a-B27Co15Fe45Ta13 by r²SCAN (remark: a learned potential made the glass; this method failed its lab check) => phononic thermal conductivity k_ph at 300 K 0.66 W m⁻¹ K⁻¹
a-B16Co84 by r²SCAN (remark: a learned potential made the glass; this method failed its lab check) => phononic thermal conductivity k_ph at 300 K 0.96 W m⁻¹ K⁻¹
amorphous Co75Si15B10 by r²SCAN (remark: a learned potential made the glass; some cells are partly ordered; this method failed its lab check) => phononic thermal conductivity k_ph at 300 K 0.90 W m⁻¹ K⁻¹